Computed values

formula; symmetry; case; functional; result
orthorhombic VMgLiO4; Cmcm, no. 63; 300 K; r2SCAN meta-GGA; "force from third-order IFCs as % of that from second-order IFCs at classical thermal displacements 16; 100 × τ_4ph⁻¹/τ_total⁻¹ for heat-carrying modes 8; Wigner coherence term as a percentage of total κ_L 6"
monoclinic ordered ZrSe1.5S1.5; Pm, no. 6; 600 K; r2SCAN+rVV10; "force from third-order IFCs as % of that from second-order IFCs at classical thermal displacements 24; 100 × τ_4ph⁻¹/τ_total⁻¹ for heat-carrying modes 12; Wigner coherence term as a percentage of total κ_L 4"
rhombohedral Sc2SiS; R-3m, no. 166; 300 K; r2SCAN meta-GGA; "force from third-order IFCs as % of that from second-order IFCs at classical thermal displacements 16; 100 × τ_4ph⁻¹/τ_total⁻¹ for heat-carrying modes 9; Wigner coherence term as a percentage of total κ_L 1"
tetragonal VTaHfO6; P42nm, no. 102; 300 K; r2SCAN+U; "force from third-order IFCs as % of that from second-order IFCs at classical thermal displacements 14; 100 × τ_4ph⁻¹/τ_total⁻¹ for heat-carrying modes 5; Wigner coherence term as a percentage of total κ_L 6"
hexagonal KZnCO3F; P-6c2, no. 188; 300 K; r2SCAN meta-GGA; force from third-order IFCs as % of that from second-order IFCs at classical thermal displacements 15
hexagonal AlSr3N3; P63/m, no. 176; 300 K; r2SCAN meta-GGA; "force from third-order IFCs as % of that from second-order IFCs at classical thermal displacements 17; 100 × τ_4ph⁻¹/τ_total⁻¹ for heat-carrying modes 8; Wigner coherence term as a percentage of total κ_L 4"
triclinic AuTe2S; P-1, no. 2; 300 K; r2SCAN+rVV10; "force from third-order IFCs as % of that from second-order IFCs at classical thermal displacements 23; 100 × τ_4ph⁻¹/τ_total⁻¹ for heat-carrying modes 12; Wigner coherence term as a percentage of total κ_L 11"
Ti2Ru3As2; R3m; at 300 K; r2SCAN meta-GGA; "force from third-order IFCs as % of that from second-order IFCs at classical thermal displacements 13; 100 × τ_4ph⁻¹/τ_total⁻¹ for heat-carrying modes 5; Wigner coherence term as a percentage of total κ_L 1"
monoclinic GaCa2SbO6; P21/c, no. 14; 600 K; r2SCAN meta-GGA; "force from third-order IFCs as % of that from second-order IFCs at classical thermal displacements 21; 100 × τ_4ph⁻¹/τ_total⁻¹ for heat-carrying modes 14; Wigner coherence term as a percentage of total κ_L 24"
hexagonal SnNaN; P63mc, no. 186; 300 K; r2SCAN+rVV10; "force from third-order IFCs as % of that from second-order IFCs at classical thermal displacements 19; 100 × τ_4ph⁻¹/τ_total⁻¹ for heat-carrying modes 12; Wigner coherence term as a percentage of total κ_L 0.00"
orthorhombic VMg3O4; Cmmm, no. 65; 600 K; r2SCAN+U; "force from third-order IFCs as % of that from second-order IFCs at classical thermal displacements 19; 100 × τ_4ph⁻¹/τ_total⁻¹ for heat-carrying modes 14; Wigner coherence term as a percentage of total κ_L 5"
monoclinic Ca2SrBa3Te6; C2/m, no. 12; 600 K; r2SCAN+rVV10; "force from third-order IFCs as % of that from second-order IFCs at classical thermal displacements 28; 100 × τ_4ph⁻¹/τ_total⁻¹ for heat-carrying modes 17; Wigner coherence term as a percentage of total κ_L 11"